Simulation summary

compound; symmetry; case; theory; work function [eV]
C15 HfW₂; No. 227; (210) face; DFT-PBEsol; 3.94
Mo₁₅S₁₉; No. 176; (10-11) face, top layer a half-occupied layer of S, then S, Mo, 2 S (out of 3 S), S, 2 S (out of 3 S), 2 Mo, 2 S, 2 Mo, S, MoS₂ (out of MoS₃) and 3 Mo; DFT (r2SCAN); 5.50
BaCa₃Pd; -; slab cut parallel to the (10-10) plane, ~14 Å thick, indexed on the ordered crystal's axes, outermost Ba replaced by La; DFT (r2SCAN); 2.95
Fe₃NiZr₂; No. 215; (100) face; DFT (r2SCAN); 3.65
Zr2Co3Ir; R-3m; (01-12) surface, ending in half a plane of Co over Zr; DFT (r2SCAN); 3.90
IrLaO₃; No. 62; (001) face, top layer 2 O, then O; DFT (r2SCAN); 4.64
LuPd₂Si₂; No. 139; (001) face, top layer a half-occupied layer of Si, then Lu; DFT (r2SCAN); 4.46
ordered V₃Ge₀.₅Si₀.₅; No. 200; (201) face; DFT (r2SCAN); 4.24
MoNb₅Ti₂; No. 139; (100) face, 6.8 Å thick film; r²SCAN+D3(BJ)-ATM; 4.66
SmNiB4; Pbam; (101) surface, no spin; DFT (r2SCAN); 3.56
TiPdAl; P63/mmc; (0001) surface, ending in Ti over PdAl; DFT (r2SCAN); 3.07
ScSe5; Cmcm; (021) surface; DFT (LDA); 5.21